Within r2SCAN meta-GGA, As₃La₂MgPd₄ (P4̄m2) is found to have an unscreened free-carrier plasma energy ħω_p of 2.96 eV, an unscreened plasma energy (minimum over polarisation directions) of 2.51 eV, a lowest bulk plasmon energy of 13.09 eV, a solar absorptance αs (opaque) of 50 %, a visible light transmission (VLT) through a 10 nm film of 33 % and a hyperbolic window width of 0.00 eV.